First-principles data

PdPt₂Cu₂ in Cmmm was studied in DFT (r2SCAN), where its states at the Fermi level equals 0.75 per eV per atom.